molybdenum sulfide selenide in P3̄m1; r²SCAN + spin-orbit coupling (remark: The undoped crystal's own electrons and holes change the coefficient by 10 μV/K or more up to 10¹⁹ per cm³ at 900 K, and the second set's often at heavier doping and lower temperature too. Those values hang on the gap, and on giving electrons and holes the same relaxation time. r2SCAN usually makes a gap too narrow. HSE06 gives these bands a gap of 1.26 eV); 600 K conductivity-to-relaxation-time ratio (undoped): 0.0026 ×10¹⁸ per Ω m s; 900 K conductivity-to-relaxation-time ratio (undoped): 0.068 ×10¹⁸ per Ω m s
NiCuSb₂ in P3̄m1, (101̄0) surface, t_film = 7.0 Å; DFT (PBEsol); N(E) within ~0.2 eV of E_F: 0.562 states/eV per atom
HgRhF6 in R-3; HISS; magnetization M: 0.12 μ_B/atom
Gd₂NBr₃ in P1̄; r²SCAN+rVV10 and HSE06; ω_LO,max: 601 cm^-1
TiNbAl in Pnma; DFT (r2SCAN); reflectivity for light of wavelength 450 nm: 56 %; reflectivity for light of wavelength 550 nm: 57 %; reflectivity for light of wavelength 633 nm: 57 %; reflectivity for light of wavelength 650 nm: 57 %
Ca2Au2AsSb in P3m1, (11-20) surface, 4.5 Å film; DFT (r2SCAN); E_vac − E_CBM: 3.04 eV
TiTa₂Ir in Ama2; DFT (r2SCAN); elastic constant C11: 457 GPa; elastic constant C12: 131 GPa; elastic constant C13: 130 GPa; elastic constant C22: 371 GPa; elastic constant C23: 195 GPa; elastic constant C33: 367 GPa
Mn₅Rh in Cmmm; r²SCAN + spin-orbit coupling; Rh orbital magnetic moment (spin quantization axis along a): 0.015 Bohr magnetons
LaTiPt₂Cu in I4̄m2; DFT (r2SCAN); unscreened Drude plasma energy: 3.26 eV; lowest unscreened intraband plasma energy over electric-field directions: 2.53 eV; lowest plasmon energy: 11.74 eV; solar absorptance at zero transmittance: 43 %; daylight transmission at 10 nm thickness: 23 %; spectral width of the hyperbolic regime: 0.00 eV
SnGeSe3 in P21/c; hybrid DFT (HSE06); calculated electronic band gap: 1.46 eV
TiSnPt₂S₈ in C2/m, [001] axis strained uniaxially by +0.8%; DFT (r2SCAN); atomic volume: 21.2 Å3/atom
ordered In₀.₁₂₅Ga₀.₈₇₅As in F4̄3m, silicon-on-gallium substitution, 24g (0.0, 0.25, 0.25), in the defect's most favourable growth limit; r²SCAN with HSE06 band edges (remark: further charges may be stable); E_f(q = +1, E_F = E_VBM): -0.28 eV; E_f(q = 0, E_F = E_VBM): 0.77 eV